Computed values

We ran r2SCAN+rVV10 on monoclinic C8H8Cd2N16 in P21/c, monoclinic and found that its electron density of states mass is 16 m_e, its effective density of conduction states at 300 K is 1.6e+21 per cm³, its distance to the next conduction band is 0.00 eV, its hole mass is 18 m_e, its hole density of states mass is 14 m_e and its effective density of valence states at 300 K is 1.4e+21 per cm³.
When orthorhombic Na2TbWO4(PO4) in Ibca, orthorhombic is calculated with r²SCAN, the distance to the next valence band is 0.00 eV.
When monoclinic HgPuO4 in P21/c, monoclinic is calculated with r2SCAN+U, the nearest neighbours (Pu–O) is 1.86 Å and the nearest neighbours (Hg–O) is 2.00 Å.
We ran r2SCAN+rVV10 on triclinic Pr6CoBr10 in P-1, triclinic and found that its hole mass (at 13° from [01−1]) is 2.5 m_e, its hole mass (at 14° from [1−1−1]) is 4.5 m_e and its hole mass (at 19° from [111]) is 8.8 m_e.
When monoclinic SrMgAl in C2/m, monoclinic is calculated with r²SCAN, the formation energy is -0.17 eV/atom.
We ran r2SCAN+rVV10 on orthorhombic La4BiTeS2 in Imma, orthorhombic and found that its unscreened plasma energy of free electrons is 2.52 eV, its least unscreened plasma energy over polarisations is 2.35 eV, its lowest plasmon is 10.76 eV, its sunlight absorbed by an opaque piece is 61 %, its daylight through a 10 nm film is 57 % and its width of hyperbolic range is 0.00 eV.
When O on Se's site in alpha-GeSe in Pnma is calculated with r2SCAN+rVV10 with HSE06 band edges, the zero phonon line (hole capture at charge -2) is 1.05 eV and the mean phonon energy (hole capture at charge -2) is 15 meV.
When orthorhombic NaCuNi2F8 in Cmmm, orthorhombic is calculated with HSE06, the calculated least direct gap is 1.70 eV.